Simulation summary

HSE06 gives a missing N atom in Al<sub>3</sub>GaN<sub>4</sub> [P-43m] an ε(−1/0) − E<sub>v</sub> of 4.37 eV and an E<sub>c</sub> − ε(−1/0) of 0.26 eV.
r²SCAN with HSE06 band edges predicts that interstitial O in BaTi2O5 [Pnma] has an ε(+1/+2) − E<sub>v</sub> of 0.85 eV, an E<sub>c</sub> − ε(+1/+2) of 3.69 eV, an ε(0/+1) − E<sub>v</sub> of 1.12 eV, an E<sub>c</sub> − ε(0/+1) of 3.42 eV, an ε(−2/0) − E<sub>v</sub> of 3.02 eV and an E<sub>c</sub> − ε(−2/0) of 1.51 eV.